DFT results

Formula; Space group; Case; Functional; Remark; Result
CdZnO2; P3m1; -; r²SCAN; -; c-axis phonon thermal conductivity κ_ph at room temperature (Boltzmann transport equation, r²SCAN meta-GGA) 9.92 W/m-K
Sc-Hf-Ru compound ScHfRu₂; P4/mmm, No. 123; -; r²SCAN; -; formation energy per atom -0.76 eV atom⁻¹
Zr-Au-Ga compound Zr₂AuGa; P4/mmm, No. 123; -; r²SCAN; -; "unscreened plasma frequency 5.00 eV; v_F,rms 4.46 ×10⁵ m/s; product of electrical resistivity ρ and carrier mean free path λ 9.51 ×10⁻¹⁶ Ω m²; lowest free-carrier plasma energy 3.80 eV; largest intraband plasma frequency 5.50 eV; resistivity scaling figure of merit ρλ for the best axis 7.77 ×10⁻¹⁶ Ω m²"
Bi₂AsSeS; C2/m, No. 12; -; SevenNet-l3i5 (machine-learned potential); -; "polycrystalline shear modulus in the Voigt-Reuss-Hill approximation 8.89 GPa; Young's modulus E in the Hill approximation 23.13 GPa; maximum phonon frequency at Γ (simulation cell) 255.7 cm⁻¹; alloy formation enthalpy from the C2/m parent compounds Bi₂AsS₂ and Bi₂AsSe₂ -0.780 meV/atom; isotropic Poisson ratio (VRH) 0.300; polycrystalline longitudinal sound velocity 2.119 km/s"
KBi2Cl7; P-1; -; r²SCAN+rVV10; -; "principal EFG component V_zz at the K site -0.56 ×10²¹ V/m²; asymmetry parameter of the electric field gradient at K 0.58; K quadrupolar coupling magnitude 0.818 MHz; highest pure quadrupole resonance frequency of potassium 0.431 MHz"
Ta2NbFe8Ga; P3m1; neutral Ta vacancy (next to 12 Fe, 1 Ga and 3 Nb), 36-atom cell; PBEsol+DMFT; -; "maximum PM-phase persistent d-shell moment 0.951 μ_B; maximum equal-time d-shell moment 1.979 μ_B"
SrNiGeN; P4/nmm, No. 129; -; r²SCAN; -; formation energy per atom -0.66 eV atom⁻¹
Hf-Ti-Ta-Pd compound HfTiTaPd; P4mm, No. 99; -; GGA-PBEsol; -; D(E) averaged from about 0.4 eV below to about 0.4 eV above E_F 0.908 states/eV per atom
NaH2SeI; Pmma; -; r²SCAN+rVV10; -; "in-plane electron effective mass 0.40 m_e; electron DOS effective mass 0.36 m_e; conduction-band effective DOS at room temperature 5.4e+18 cm⁻³; energy offset of the second conduction band from the first 0.49 eV; hole effective mass 1.1 m_e; hole effective mass parallel to the layers 2.0 m_e"
Ce-Pt-In compound CePt₂In₇; I4/mmm, No. 139; -; r²SCAN; -; "mean Ce Bader volume 22.0 Å3; mean Pt Bader volume 25.7 Å3; mean In Bader volume 22.9 Å3"
strontium tantalum nitride Sr₂TaN₃; Cmc2₁, No. 36; carbon-on-nitrogen substitution (CN), Wyckoff position 4a (0, 0.39, 0.13); r²SCAN with HSE06 band edges; -; "E_ZPL (electron capture, initial charge 0) 1.81 eV; relaxation energy for electron capture in charge state 0 0.37 eV; ⟨ħω⟩ (e⁻ capture, initial q = 0) 66 meV; lower-bound estimate of the Huang–Rhys parameter S for electron trapping in charge state 0 5.6; classical CC-diagram barrier to nonradiative electron trapping by a defect of charge 0 1.39 eV; PL peak position for radiative electron capture by the 0 charge state 1.43 eV"
La-Pt-Cu-Al compound LaPtCuAl₂; P4/nmm, No. 129; -; r²SCAN; -; "ε_2 at 0.5 eV excluding the intraband (Drude) term 75; ε_2 at 0.75 eV excluding the intraband (Drude) term 43; ε_2 at 1 eV excluding the intraband (Drude) term 35; ε_2 at 1.25 eV excluding the intraband (Drude) term 29; ε_2 at 1.5 eV excluding the intraband (Drude) term 22; ε_2 at 2 eV excluding the intraband (Drude) term 11"
Ta2WS6; C2/m; (001) surface; r²SCAN; -; work function φ 5.60 eV
enargite-type Cu₃PS₄; -; geometry: r2SCAN; HISS; -; calculated min. direct gap 2.90 eV
Fm-3m PbSe(100) on P213 FeSi(100); -; -; r²SCAN+rVV10 with HSE06 band edges; -; valence-band edge of PbSe above that of FeSi 0.506 eV
Li2TiTaIr2Ga2; P-4m2; -; r²SCAN; -; "real part of the relative permittivity at 633 nm 29; imaginary permittivity ε″ at 633 nm 13"
copper plutonium chloride CuPuCl₆; C2/m, No. 12; -; r²SCAN+U+rVV10; -; "shortest Cu–Cl bond length 2.31 Å; shortest Pu–Cl bond length 2.53 Å"
Mg-Zr-Mo compound MgZr₂Mo; P4/mmm, No. 123; -; RPA@r²SCAN; -; formation energy per atom 0.02 eV atom⁻¹
Ca₄(CN₂)N₂; Pnma, No. 62; sodium-on-calcium substitution (NaCa), 4c site (0.38, 0.25, 0.88), most favorable growth conditions for this defect; r²SCAN with HSE06 band edges; further charges may be stable; "formation energy E_f of the defect with charge +2 for a Fermi level at the top of the valence band 0.40 eV; formation energy E_f of the defect with charge +1 for a Fermi level at the top of the valence band 1.75 eV; formation energy E_f of the defect with charge 0 for a Fermi level at the top of the valence band 1.44 eV; formation energy E_f of the defect with charge -1 for a Fermi level at the top of the valence band 2.27 eV"
Ti-W-Cr compound TiWCr₂; Fm3̄m, No. 225; -; r²SCAN; -; "μ_Ti -0.20 μ_B; μ_W -0.48 μ_B; μ_Cr 1.25 μ_B"
Hf3Ni4Sb4; I-42m; (101) surface, ending in half a plane of Sb over Ni; r²SCAN; -; surface relaxation Δz of the outer Sb atoms (relative to the slab center, outward positive) -0.12 Å
GeO; Pca2₁, No. 29; carbon-on-oxygen substitution (CO); DD-RSH-CAM; further charges may be stable; "(2-/-) level relative to the valence band maximum 1.67 eV; (2-/-) level's depth below the conduction band minimum 1.57 eV"
barium tin antimonide Ba₄SnSb; I4₁/amd, No. 141; -; r²SCAN; -; "fractional change in magnetic moment per fractional change in volume 0.12; bulk modulus 23.4 GPa"
1L-SnS in contact with Ti₃C₂Cl₂; -; -; r²SCAN+rVV10 with HSE06 band edges; this method failed a lab check: a barrier's change between two contacts, against spectra; "n-type Schottky barrier height 1.57 eV; p-type Schottky barrier height 0.572 eV"
Ca-Zr-Rh-Al compound CaZrRhAl; F4̄3m, No. 216; -; WC; -; harmonic average of the effective mass of holes over crystal directions 0.455 m_e
CaBi₂S₂F₄; I4/mmm, No. 139; -; r²SCAN + SOC; -; "valence-band spin-splitting energy 0.00 meV; linear spin-splitting coefficient for holes 0.00 eV Å; spin splitting of the conduction band 0.00 meV; conduction-band spin-splitting coefficient α 0.00 eV Å"
CoV; Pm-3m; -0.5% uniaxial strain along [110]; GGA-PBEsol; -; "orbital part of the moment on the most strongly magnetic element 0.037 μ_B; energy relative to the unstrained structure 0.173 meV/atom; uniaxial stress (tension positive) -0.896 GPa"
rhombohedral NaInS₂ (101̄4)/cubic CaO (100); -; -; r²SCAN+rVV10 with HSE06 band edges; -; "valence-band edge of NaInS₂ above that of CaO 0.38 eV; conduction-band edge of NaInS₂ above that of CaO -2.13 eV"
P63mc CdSe(10-10) on F-43m InSb(110); -; -; r²SCAN+rVV10; -; "work of separation per unit area 0.363 J m⁻²; minimum atom–atom distance between film and substrate 2.67 Å; interface dipole potential step ΔV 0.383 eV"
orthorhombic BiSbSe₃; -; tin-on-bismuth substitution (SnBi); r²SCAN+rVV10 with HSE06 band edges; further charges may be stable; "(-/+) level relative to the valence band maximum 0.49 eV; (-/+) level's depth below the conduction band minimum 0.85 eV"
tetragonal LaOCl (001)/tetragonal PrOI (001); -; -; r²SCAN+rVV10 with HSE06 band edges; 4f levels left out; "valence-band edge of LaOCl above that of PrOI -0.815 eV; conduction-band edge of LaOCl above that of PrOI 0.467 eV"
W-Mo compound W₂Mo₅; R3̄m, No. 166; -; r²SCAN; -; "W 5d orbital occupancy per atom 4.8; E_F-referenced center of mass of the occupied W 5d partial DOS -3.08 eV; Mo 4d orbital occupancy per atom 5.2; E_F-referenced center of mass of the occupied Mo 4d partial DOS -3.05 eV"